Calculated properties

According to r2SCAN+U, CuRuO₄ (space group P2₁/c) has a formation energy of -0.9 eV atom⁻¹.
At the r2SCAN+rVV10 level, Fm3̄m Ni(111) on top of Fm3̄m TiN(100) shows an ideal work of separation (W_sep) of 2.56 J/m², a shortest interfacial contact distance of 2.00 angstrom and a ΔΦ (film relative to the substrate) of 2.05 eV.
At the r2SCAN level, amorphous Al₂O₃ with a Ca₃Ta overlayer (remark: a learned potential made the glass) shows a vacuum work function of the separated metal slab of 2.796 eV.
At the r2SCAN+rVV10 level, Na2Pb2US6 (space group C2/m) shows a bulk-to-shear modulus ratio of 1.87, a longitudinal acoustic velocity of 3.28 km/s, a transverse elastic wave velocity v_t of 1.83 km/s, an average acoustic velocity of 2.04 km/s, a θ_D of 206 K and a minimum lattice thermal conductivity of 0.45 W m-1 K-1.
At the r2SCAN level, TaReSi (space group Ima2) shows an ε_2^inter(0.5 eV) of 49, an ε_2^inter(0.75 eV) of 41, an ε_2^inter(1 eV) of 28, an ε_2^inter(1.25 eV) of 22, an ε_2^inter(1.5 eV) of 22 and an ε_2^inter(2 eV) of 27.
At the r2SCAN level, TiRuFeGe (space group F4̄3m) shows a formation energy of -0.5 eV atom⁻¹.
According to r2SCAN, CaZn₂Al₅ (space group Immm) has a bulk elastic modulus of 71 GPa.
According to r2SCAN+U, quadruple perovskite NdCu₃Fe₄O₁₂ has an elastic constant C11 of 349 GPa, an elastic constant C12 of 139 GPa and an elastic constant C44 of 104 GPa.
At the r2SCAN level, Hf4Rh7Ge6 (space group Im-3m) (remark: metallic, and in good metals electrons carry most of the heat) shows a bulk-to-shear modulus ratio of 2.05, a longitudinal acoustic velocity of 5.28 km/s, a transverse elastic wave velocity v_t of 2.87 km/s, an average acoustic velocity of 3.20 km/s, a θ_D of 380 K and a minimum lattice thermal conductivity of 0.98 W m-1 K-1.
At the r2SCAN+rVV10 level, Fm3̄m Au(111) on top of Pbam Bi₂Al₄O₉(010) (remark: this method failed a lab check: work of separation) shows an ideal work of separation (W_sep) of 0.363 J/m².
According to HSE06, C substituting for O in Zr₃O₃N₂ (space group Cm) (2a site at (0.55, 0, 0.01)) (remark: further charges may be stable) has a charge-state transition level (+4/+3) referenced to the VBM of 1.05 eV, a charge-state transition level (+4/+3) under the CBM of 2.82 eV, a charge-state transition level (+3/+2) referenced to the VBM of 1.11 eV, a charge-state transition level (+3/+2) under the CBM of 2.77 eV, a charge-state transition level (+2/-2) referenced to the VBM of 1.85 eV and a charge-state transition level (+2/-2) under the CBM of 2.03 eV.
According to r2SCAN+SOC, holes in Hf3GeO8 (space group P-43m) (remark: The holes are so heavy that they may hop rather than move in bands, which the calculation assumes) has a peak relaxation-time-normalized power factor at 300 K of 37 ×10¹⁰ W/(m K² s), a peak relaxation-time-normalized power factor at 600 K of 47 ×10¹⁰ W/(m K² s) and a peak relaxation-time-normalized power factor at 900 K of 50 ×10¹⁰ W/(m K² s).